1. SrIrGa₂ [Pmmn]: DFT (r2SCAN) resistivity times mean free path along worst axis 65.3 ×10⁻¹⁶ Ω m²
2. Y₂Cr₄Al₃C₃ [C2/c]: DFT (r2SCAN) largest spin moment within a sphere 1.54 μB, best other order less best altermagnet -25 meV per magnetic atom